Simulation summary

We ran r2SCAN on orthorhombic CuCd2Ti6 [Fmmm, #69] and found that its unit cell volume (Z = 4) is 617.6 Å³.

When NiAs-type CrTe [P63/mmc] is calculated with PBEsol, the unit cell volume (Z = 2) is 85.25 Å³.

We ran r2SCAN on tetragonal Al2OsTc [P4/nmm, #129] and found that its unit cell volume (24 atoms) is 330.7 Å³.

When cubic Co10GeB3 [Fm-3m, #225] is calculated with r2SCAN, the unit cell volume is 1103 Å³, the number of formula units Z is 8 and the volume per atom is 9.850 Å³.

We ran LAK on half-Heusler LuPtSb [F-43m] and found that its unit cell volume (12 atoms) is 283.6 Å³.

We ran PET-OMat-S (machine-learned potential) on orthorhombic In5N4As [Imm2, #44] and found that its unit cell volume (20 atoms) is 362.9 Å³.

We ran r2SCAN on monoclinic In5GeSe2S2 [C2/m, #12] and found that its unit cell volume (Z = 2) is 468.6 Å³.

When monoclinic C3H4BrCdN3S [P2_1/c, #14] is calculated with r2SCAN+rVV10, the unit cell volume (Z = 4) is 704.6 Å³.

When orthorhombic SnTiSi2O8 [Immm, #71] is calculated with PBE, the unit cell volume (Z = 2) is 234.4 Å³ and the volume per atom is 9.765 Å³.

We ran PBEsol on pyrite-type RuS2 [Pa-3] and found that its unit cell volume (Z = 4) is 174.0 Å³ and its volume per atom is 14.50 Å³.

When Sn3Ge3Si4 [R3m] is calculated with PBEsol, the unit cell volume (hexagonal axes) is 746.1 Å³ and the number of formula units Z is 3.

When triclinic Cs3NF6 [P-1, #2] is calculated with r2SCAN, the unit cell volume is 459.0 Å³ and the number of atoms in the cell is 20.

When rhombohedral Mg2AsCl [R3m, #160] is calculated with SevenNet-l3i5 (machine-learned potential) (remark: doubtful: it relaxed to a cell whose proportions differ from the given one's by over 8%), the unit cell volume (hexagonal axes) is 316.4 Å³, the number of atoms in the cell is 12 and the volume per atom is 26.36 Å³.

When orthorhombic NiTaB2 [Pnma, #62] is calculated with PBEsol, the unit cell volume is 150.9 Å³, the number of formula units Z is 4 and the volume per atom is 9.430 Å³.

When alpha-gadolinium is calculated with HSE06, the unit cell volume (2 atoms) is 69.50 Å³.

We ran PBE+D3(BJ) on trigonal Al4Se3S [P3m1, #156] and found that its unit cell volume is 189.9 Å³ and its number of formula units Z is 1.

When cubic caesium oxide [Fm-3m, #225] is calculated with PBEsol, the unit cell volume (Z = 4) is 354.9 Å³ and the volume per atom is 29.58 Å³.

We ran PBEsol on rhombohedral lithium hexafluorophosphate [R-3, #148] (remark: doubtful) and found that its unit cell volume (hexagonal axes) is 265.2 Å³ and its number of atoms in the cell is 24.

When SrCaAg2P2 [Pnnm] is calculated with HSE06, the unit cell volume is 267.1 Å³ and the number of formula units Z is 2.

When hexagonal hafnium nitride [P6_3mc, #186] is calculated with PET-OMat-S (machine-learned potential), the unit cell volume (4 atoms) is 59.03 Å³.

When rhombohedral PbGe2C [R3m, #160] is calculated with AM05, the unit cell volume (hexagonal axes) is 252.4 Å³, the number of formula units Z is 3 and the volume per atom is 21.03 Å³.

We ran r2SCAN on monoclinic Y3ONSe2 [C2/m, #12] and found that its unit cell volume is 581.8 Å³ and its number of atoms in the cell is 28.

We ran r2SCAN on trigonal Mo2ZrO6 [P-31m, #162] and found that its unit cell volume is 104.4 Å³ and its number of atoms in the cell is 9.

We ran r2SCAN on tetragonal NiFe2W [P4/mmm, #123] and found that its unit cell volume is 47.44 Å³, its number of formula units Z is 1 and its volume per atom is 11.86 Å³.

When monoclinic WCaN3 [C2/m, #12] is calculated with r2SCAN, the unit cell volume is 289.4 Å³ and the number of formula units Z is 4.

When hexagonal potassium aluminate [P6_3/mmc, #194] is calculated with SevenNet-l3i5 (machine-learned potential), the unit cell volume is 92.39 Å³ and the number of atoms in the cell is 8.

When trigonal NbSi7C8 [P3m1, #156] is calculated with PBEsol, the unit cell volume (Z = 1) is 172.6 Å³ and the volume per atom is 10.79 Å³.

When Cd2Hg2ZnSe5 [Cm] is calculated with PBEsol, the unit cell volume is 542.4 Å³ and the number of formula units Z is 2.

We ran r2SCAN on monoclinic Cl2·H2O [P2_1, #4] and found that its unit cell volume is 179.5 Å³ and its number of formula units Z is 2.

We ran HSE06+D3 on chalcopyrite magnesium germanium phosphide and found that its unit cell volume is 339.4 Å³ and its number of atoms in the cell is 16.

We ran r2SCAN on B2 HfRu [Pm-3m] (remark: doubtful) and found that its unit cell volume (Z = 1) is 33.55 Å³ and its volume per atom is 16.77 Å³.

We ran r2SCAN+U on CaCu2V2O8 [P-1] and found that its unit cell volume is 331.0 Å³ and its number of atoms in the cell is 26.